Calculated properties

Formula; Symmetry; System; Theory; Direction-averaged hole mass from G0W0 [m_0]
ordered Hf0.5Zr0.5O2; Pmma; start: r²SCAN, carriers: holes; G0W0@r2SCAN, with spin-orbit coupling where it matters, averaged at 300 K, over all directions; 2.04
LiBeP; P4/nmm; start: r²SCAN, carriers: holes; G0W0@r2SCAN, with spin-orbit coupling where it matters, averaged at 300 K, over all directions; 0.406